First-principles data

## La8PtGe5 [I-4]
r2SCAN meta-GGA results
shear modulus: 25 GPa
Young's modulus: 65 GPa

## vertical phosphorene/MoSSe heterostructure of monolayers
r2SCAN+rVV10 with HSE06 band edges results
remark: this method failed a lab check: barrier for holes
hole barrier from the lower sheet into the upper: -0.207 eV